Simulation summary

[r2SCAN] amorphous zirconium hafnium niobium oxide (Hf/(Zr+Hf+Nb) = 0.28, Nb/(Zr+Hf+Nb) = 0.22) (remark: a learned potential made the glass): static dielectric constant = 23.425
[r2SCAN] a-Ge-Te-Se (34 at.% Te and 28 at.% Se, balance Ge) (remark: a learned potential made the glass): static dielectric constant = 16.883
[r2SCAN] amorphous gallium silicon oxide (Si/(Ga+Si) = 0.27) (remark: a learned potential made the glass): static dielectric constant = 8.608
[r2SCAN] amorphous indium germanium tin zinc oxide (Ge/(In+Ge+Sn+Zn) = 0.25, Sn/(In+Ge+Sn+Zn) = 0.15, Zn/(In+Ge+Sn+Zn) = 0.06) (remark: a learned potential made the glass): static dielectric constant = 14.078
[r2SCAN] amorphous indium gallium zirconium oxide (Ga/(In+Ga+Zr) = 0.3, Zr/(In+Ga+Zr) = 0.26) (remark: a learned potential made the glass): static dielectric constant = 16.049
[r2SCAN] amorphous Hf72Al23Nb5 oxide (remark: a learned potential made the glass): static dielectric constant = 18.3
[r2SCAN] amorphous tantalum titanium zirconium oxide (Ti/(Ta+Ti+Zr) = 0.19, Zr/(Ta+Ti+Zr) = 0.15) (remark: a learned potential made the glass): static dielectric constant = 20.3
[r2SCAN] amorphous Si67Y33 oxide (remark: a learned potential made the glass): static dielectric constant = 8.019
[r2SCAN] a-SiZrBON (26.4 at.% Si, 7.5 at.% Zr, 1.8 at.% B, 52.1 at.% O and 12.2 at.% N) (remark: a learned potential made the glass): static dielectric constant = 7.163
[r2SCAN] amorphous Ti75Ge15Pb10 oxide (remark: a learned potential made the glass): static dielectric constant = 25.085
[r2SCAN] amorphous In62Al38 oxide (remark: a learned potential made the glass): static dielectric constant = 13.693
[r2SCAN] a-Te-Se-Ge-P (29 at.% Se, 21 at.% Ge and 15 at.% P, balance Te) (remark: a learned potential made the glass): static dielectric constant = 17.5
[r2SCAN] amorphous silicon boron potassium oxide (B/(Si+B+K) = 0.25, K/(Si+B+K) = 0.25) (remark: a learned potential made the glass): static dielectric constant = 5.28
[r2SCAN] amorphous zirconium aluminum titanium oxide (Zr0.77Al0.12Ti0.11O1.94) (remark: a learned potential made the glass): static dielectric constant = 21.556
[r2SCAN] a-Si3C2 (mass density 2.569 g cm⁻³) (remark: a learned potential made the glass): static dielectric constant = 14.709
[r2SCAN] amorphous silicon aluminum oxide (Si0.78Al0.22O1.89) (remark: a learned potential made the glass): static dielectric constant = 4.404
[r2SCAN] a-SiMgON (28.3 at.% Si, 13.3 at.% Mg, 35 at.% O and 23.3 at.% N) (remark: a learned potential made the glass): static dielectric constant = 7.927
[r2SCAN] amorphous Hf88Al12 oxynitride with 41% N (remark: a learned potential made the glass): static dielectric constant = 22.7
[r2SCAN] a-SiAlBBaON (23.7 at.% Si, 9.6 at.% Al, 5 at.% B, 3.3 at.% Ba, 30.4 at.% O and 28.1 at.% N) (remark: a learned potential made the glass): static dielectric constant = 7.693
[r2SCAN] amorphous aluminum hafnium lanthanum oxide (Hf/(Al+Hf+La) = 0.25, La/(Al+Hf+La) = 0.09) (remark: a learned potential made the glass): static dielectric constant = 13.053
[r2SCAN] a-YZrLaON (14.7 at.% Y, 14.3 at.% Zr, 11.8 at.% La, 40.8 at.% O and 18.3 at.% N) (remark: a learned potential made the glass): static dielectric constant = 23.711
[r2SCAN] a-Se-Te-Ge (38 at.% Te and 20 at.% Ge, balance Se) (remark: a learned potential made the glass): static dielectric constant = 18.0
[r2SCAN] a-Ge-Te-Se-Si (28 at.% Te, 20 at.% Se and 12 at.% Si, balance Ge) (remark: a learned potential made the glass): static dielectric constant = 20.344
[r2SCAN+rVV10] a-Te-Se-Ge (36 at.% Se and 14 at.% Ge, balance Te) (remark: a learned potential made the glass; the alloy has partly unmixed): static dielectric constant = 24.0